At the PBEsol on HSE06 bands level, CB electrons in orthorhombic Ta3N5 (remark: Along at least one direction, the mobility isn't converged; The power factor isn't converged with the carriers' mesh of wavevectors) shows a drift mobility μa along a at room temperature of 430 cm²/(V s), a drift mobility μb along b at room temperature of 28 cm²/(V s) and a drift mobility along the c axis at room temperature of 110 cm²/(V s). According to r²SCAN, the (100) facet of LaNi2Sn2 [P4/nmm, No. 129] (top layer LaNi2Sn2, then LaNi2Sn2) has a work function Φ of 4.03 eV. At the r²SCAN level, NbNiAs2 [Pnma, No. 62] shows a shear modulus of 84 GPa and an elastic modulus of 215 GPa. According to GGA-PBEsol, Fe2Al [P-3m1, No. 164] has a ρa(300 K) of 7.3 μΩ-cm and a resistivity parallel to c at room temperature of 9.8 μΩ-cm.